{"formula": "TlAgTcBr6", "sg": "P312", "xc": "r2SCAN+rVV10", "volume [Å³ per atom]": 31.9}